## Ni$_{3}$AlZn$_{2}$Ga [C2/m]
r2SCAN results
volume of the conventional unit cell: 182.0 Å³
number of atoms in the cell: 14
volume per atom: 13.00 Å³